Calculated properties

Formula, Space group, Method, Result
Rh2TlAs2, #139, DFT (PBEsol), unit cell volume 203.9 Å³; number of formula units Z 2; volume per atom 20.39 Å³
wurtzite-derived zinc titanium nitride, -, PET-OMat-S (machine-learned potential), unit cell volume 196.6 Å³; number of formula units Z 4